Simulation summary

r2SCAN gives SrSiS₃ (space group C2/m) a shear modulus of 18.4 GPa, a Young's modulus of 47.5 GPa, a Poisson ratio of 0.29, a density of 2.98 g/cm³, a hydrostatic bulk modulus of 34.8 GPa and a universal anisotropy index of 1.0.
r2SCAN gives AlCo₂Ge (space group P6̄m2) a shear modulus of 94 GPa and a Young's modulus of 235 GPa.
r2SCAN gives CoFe₆Si (space group R3m) a shear modulus of 83 GPa and a Young's modulus of 216 GPa.
r2SCAN gives Au₂PtIrBa₆ (space group R3) a shear modulus of 9.6 GPa, a Young's modulus of 25.6 GPa, a Poisson ratio of 0.34, a density of 6.56 g/cm³, a hydrostatic bulk modulus of 26.4 GPa and a universal anisotropy index of 0.27.
r2SCAN predicts that Ga₆Cu₃Ca₂ (space group P6̄2m) has a shear modulus of 37 GPa and a Young's modulus of 94 GPa.
r2SCAN+rVV10 gives Cs4HfSe4 (space group I-42m) a shear modulus of 5.0 GPa, a Young's modulus of 13.8 GPa, a Poisson ratio of 0.37, a density of 4.54 g/cm³, a hydrostatic bulk modulus of 17.5 GPa and a universal anisotropy index of 4.7.
r2SCAN gives YZr2Se (space group P4/nmm) (no spin) a shear modulus of 44.4 GPa and a Young's modulus of 113 GPa.
r2SCAN+rVV10 predicts that Ca3SnSe4 (space group P4/mmm) has a shear modulus of 33.6 GPa, a Young's modulus of 83.5 GPa, a Poisson ratio of 0.24, a density of 4.40 g/cm³, a hydrostatic bulk modulus of 54.3 GPa and a universal anisotropy index of 0.88.
r2SCAN predicts that Ba2PdSi3 (space group Fmmm) has a shear modulus of 34.9 GPa, a Young's modulus of 88.2 GPa, a Poisson ratio of 0.26, a density of 5.01 g/cm³, a hydrostatic bulk modulus of 61.5 GPa and a universal anisotropy index of 0.25.
r2SCAN gives Ga₂Au₂MgBa (space group P3̄m1) a shear modulus of 30.7 GPa, a Young's modulus of 79.8 GPa, a Poisson ratio of 0.30, a density of 8.40 g/cm³, a hydrostatic bulk modulus of 64.9 GPa and a universal anisotropy index of 0.68.
r2SCAN predicts that Mg₂BiO₄ (space group C2/m) has a shear modulus of 50.9 GPa, a Young's modulus of 133 GPa, a Poisson ratio of 0.31, a density of 5.37 g/cm³, a hydrostatic bulk modulus of 114 GPa and a universal anisotropy index of 0.61.
r2SCAN predicts that Al₃Ga₄Zn₄ (space group P1̄) has a shear modulus of 18.7 GPa, a Young's modulus of 51.6 GPa, a Poisson ratio of 0.38, a density of 5.68 g/cm³, a hydrostatic bulk modulus of 70.7 GPa and a universal anisotropy index of 2.0.
r2SCAN predicts that HfZnSi (space group Pnma) has a shear modulus of 83 GPa and a Young's modulus of 207 GPa.
r2SCAN+rVV10 gives Sr3Ca2Bi3 (space group P63/mcm) a shear modulus of 23.9 GPa, a Young's modulus of 57.9 GPa, a Poisson ratio of 0.21, a density of 5.71 g/cm³, a hydrostatic bulk modulus of 32.6 GPa and a universal anisotropy index of 0.29.
r2SCAN gives BeFe₂TiSi₂ (space group C2/m) a shear modulus of 66 GPa and a Young's modulus of 173 GPa.
PBEsol gives GaZr₃C₂ (space group P6₃/mmc) a shear modulus of 110 GPa and a Young's modulus of 267 GPa.
r2SCAN+rVV10 predicts that C₃H₉AlCl₂OSi (space group P2₁/c) has a shear modulus of 3.8 GPa, a Young's modulus of 9.7 GPa, a Poisson ratio of 0.29, a density of 1.44 g/cm³, a hydrostatic bulk modulus of 7.4 GPa and a universal anisotropy index of 0.69.
r2SCAN gives PdAl6Ge2 (space group P-62m) a shear modulus of 17.9 GPa, a Young's modulus of 50.3 GPa, a Poisson ratio of 0.41, a density of 4.57 g/cm³, a hydrostatic bulk modulus of 87.5 GPa and a universal anisotropy index of 3.8.
r2SCAN gives NiAs-type AlAs (space group P63/mmc) a shear modulus of 42.5 GPa, a Young's modulus of 111 GPa, a Poisson ratio of 0.30, a density of 4.68 g/cm³, a hydrostatic bulk modulus of 93.3 GPa and a universal anisotropy index of 0.46. When it is measured, the bulk modulus is 73 GPa (NiAs type, high-pressure phase, extrapolated to zero pressure, EDXD). When AlAs (F-43m) is measured, the shear modulus is 42.4 GPa and the Young's modulus is 116 GPa. When AlAs (zincblende, F-43m) is measured, the Poisson's ratio is 0.3 and the density is 3.76 g/cm³.
r2SCAN predicts that LiSbTeO6 (space group P-31c) has a shear modulus of 33.5 GPa, a Young's modulus of 87.3 GPa, a Poisson ratio of 0.30, a density of 5.32 g/cm³, a hydrostatic bulk modulus of 54.9 GPa and a universal anisotropy index of 6.8.
r2SCAN+rVV10 gives C8H10BrNO (space group P-1) a shear modulus of 7.4 GPa, a Young's modulus of 19.3 GPa, a Poisson ratio of 0.31, a density of 1.81 g/cm³, a hydrostatic bulk modulus of 15.7 GPa and a universal anisotropy index of 4.2.
r2SCAN gives AuSrBaO₃ (space group C2/m) a shear modulus of 40.7 GPa, a Young's modulus of 106 GPa, a Poisson ratio of 0.30, a density of 7.56 g/cm³, a universal anisotropy index of 1.4 and a bulk over shear modulus of 2.22.
r2SCAN predicts that Sc₅Ge₂ (space group C2/c) has a shear modulus of 43 GPa.
r2SCAN+rVV10 predicts that InMgTlCl₆ (space group P3̄1c) has a shear modulus of 8.9 GPa, a Young's modulus of 23.5 GPa, a Poisson ratio of 0.33, a density of 3.62 g/cm³, a hydrostatic bulk modulus of 20.0 GPa and a universal anisotropy index of 2.4.